BaSrAsBr [R3m]
functional: r2SCAN+rVV10
occupation n_5p per Ba atom: 6.0
mean energy of the filled barium 5p states measured from the valence band edge: -12.88 eV
occupation n_4s per As atom: 1.8
mean energy of the filled arsenic 4s states measured from the valence band edge: -8.44 eV
occupation n_4p per As atom: 5.0
mean energy of the filled arsenic 4p states measured from the valence band edge: -0.45 eV